First-principles data

BaBi6O4(AsO4)4 in P-1, #2 / r²SCAN / B0 54 GPa
ZnSiAsP in Cc, #9 / r²SCAN / B0 85 GPa
Cr3Al3C in Fd-3m / GGA-PBEsol / B0 192 GPa
BaSrYWO6 in P-1, #2 / r2SCAN+U / B0 145 GPa
Ti3RePt in I4mm / GGA-PBEsol / B0 199 GPa
ZrRh2Cu in P4/mmm, #123 / r²SCAN / B0 200 GPa
MnCu3 in I4/mmm, #139 / r²SCAN / B0 140 GPa
NbMn2Ni9 in P4/mmm, #123 / r²SCAN / B0 197 GPa
Sr2Pt4Ga3Al in P-4m2, #115 / r²SCAN / B0 95 GPa
oxonium nitrate in Pna2_1, #33 / r2SCAN+rVV10 / B0 18 GPa
CdZn4O5 in I-4m2, #119 / MACE-MPA-0 (machine-learned potential) / B0 117 GPa
Y4NiSn8 in Pmm2 / r²SCAN / B0 67 GPa
2H-NaTaS2 / r²SCAN / B0 88 GPa
Ba2IrPdIn4 in Amm2, #38 / r²SCAN / B0 48 GPa
Ti3NbAl2N2 in P3m1, #156 / GGA-PBEsol / B0 173 GPa
Sr2AuSn in Amm2, on the lattice of Sr2AuAl / r²SCAN / B0 43 GPa